Simulation summary

Q: What does r2SCAN+SOC give for TiMo2W3PtAl (space group P1)?
A: The volume of the conventional unit cell is 123.9 Å³, the number of atoms in the cell is 8 and the volume per atom is 15.48 Å³.

Task: estimate the MACE-MPA-0 (machine-learned potential) result for Al4CuIr (space group No. 97).
Answer: unit cell volume (12 atoms) 184.1 Å³

Q: What does DFT-PBEsol give for Al2RhNi (space group No. 123)?
A: The unit cell volume (Z = 1) is 50.25 Å³.

Q: What does r2SCAN+rVV10 give for C14H10HgN6S2 (space group No. 15)?
A: The cell volume is 1614 Å³, the number of formula units Z is 4 and the volume per atom is 12.23 Å³.

Task: estimate the PET-OMat-S (machine-learned potential) result for Sn2Li2Y (space group No. 129).
Answer: unit cell volume (10 atoms) 223.3 Å³

Q: What does PET-OMat-S (machine-learned potential) give for LuS2 (space group No. 14)?
A: The unit cell volume (12 atoms) is 228.2 Å³.

Task: estimate the MACE-MPA-0 (machine-learned potential) result for CuAlSn2O6 (space group Pmm2).
Answer: unit cell volume (10 atoms) 120.3 Å³

Task: estimate the DFT-PBE result for SnRh2La2 (space group No. 127).
Answer: cell volume 235.8 Å³ and number of formula units Z 2

Q: What does DFT-PBEsol give for AlAsTe2 (space group No. 160)?
A: The cell volume V (hexagonal axes, Z = 3) is 302.5 Å³ and the volume per atom is 25.21 Å³.

Q: What does optB86b-vdW give for Mn3CdTe4 (space group No. 164)?
A: The cell volume V (Z = 1) is 194.6 Å³.

Task: estimate the DFT-HSE06 result for wurtzite GaAs.
Answer: unit cell volume 91.76 Å³ and number of formula units Z 2

Task: estimate the rVV10 result for GaI (space group No. 12).
Answer: unit cell volume (8 atoms) 304.1 Å³

Q: What does PBE+D3(BJ) give for Ga4Al2Tl6S3Se9 (space group No. 8)?
A: The cell volume V is 1295 Å³ and the number of atoms in the cell is 48.

Q: What does DFT-r2SCAN give for Y2ScMg (space group P4/mmm)?
A: The unit cell volume (4 atoms) is 114.4 Å³.

Task: estimate the r2SCAN+rVV10 result for Cs3CaHg2Br9 (space group P-3m1).
Answer: unit cell volume 522.9 Å³ and number of formula units Z 1

Q: What does DFT-PBEsol give for Sb3InO4Se2 (space group Amm2)?
A: The unit-cell volume is 331.2 Å³ and the number of formula units Z is 2.